First-principles data

r²SCAN predicts that lanthanum tin carbide (La$_{6}$Sn$_{2}$C) in Fm$\bar{3}$m, no. 225 has a maximum spin moment within an atomic sphere of 0.09 μ_B.